| Crystal | Symmetry | Case | Functional | Result |
|---|---|---|---|---|
| CsBiZnTe3 | No. 63 | temperature: 300 K | r2SCAN+rVV10 | cubic anharmonic force as a percentage of the harmonic force at classical thermal displacements 24; four-phonon percentage of the total scattering rate of heat-carrying phonons 8; 100 × κ_C/(κ_P + κ_C) 13 |
| Ba7Ti2Ta4O21 | No. 166 | temperature: 600 K | r2SCAN meta-GGA | cubic anharmonic force as a percentage of the harmonic force at classical thermal displacements 22; four-phonon percentage of the total scattering rate of heat-carrying phonons 13; 100 × κ_C/(κ_P + κ_C) 36 |
| GdBiO4 | No. 15 | temperature: 600 K | r2SCAN meta-GGA | cubic anharmonic force as a percentage of the harmonic force at classical thermal displacements 22; four-phonon percentage of the total scattering rate of heat-carrying phonons 11; 100 × κ_C/(κ_P + κ_C) 19 |
| ordered CdTe0.875Se0.125 | No. 216 | temperature: 300 K | r2SCAN+rVV10 | cubic anharmonic force as a percentage of the harmonic force at classical thermal displacements 24; four-phonon percentage of the total scattering rate of heat-carrying phonons 32 |